Task: estimate the MACE-MPA-0 (machine-learned potential) result for MnNiF6 (R-3).
Answer: unit cell volume (hexagonal axes, Z = 3) 293.5 Å³

Q: What does DFT-LDA give for Mg6 S2 Se1 Te3 (No. 8)?
A: The unit cell volume is 655.3 Å³ and the number of atoms in the cell is 24.

Task: estimate the DFT (PBEsol) result for TaWN2 (P-6m2).
Answer: unit cell volume 41.45 Å³ and number of atoms in the cell 4

Q: What does r2SCAN meta-GGA give for Cd5S3SeTe (Imm2)?
A: The unit cell volume is 557.3 Å³ and the number of formula units Z is 2.

Q: What does r2SCAN+rVV10 give for Ag2 Ge1 Hg2 O5 (No. 5)?
A: The unit cell volume (40 atoms) is 606.8 Å³.

Q: What does r2SCAN meta-GGA give for Ni2 Sc1 Si2 (No. 139)?
A: The unit cell volume is 137.2 Å³, the number of formula units Z is 2 and the volume per atom is 13.72 Å³.

Q: What does r2SCAN meta-GGA give for Ba2 Pd1 Rh1 (No. 164)?
A: The unit cell volume (Z = 1) is 119.8 Å³ and the volume per atom is 29.96 Å³.

Q: What does r2SCAN+rVV10 give for Ag1 Cs5 I4 (No. 139)?
A: The unit cell volume (Z = 2) is 1117 Å³.